Within r²SCAN, lanthanum oxide (La2O3) (R-3m, No. 166) is found to have a total spin moment of 0.00 μB per formula unit. Within r²SCAN, InB3O6 (Pca21) is found to have a net magnetic moment per f.u. of 0.00 μB.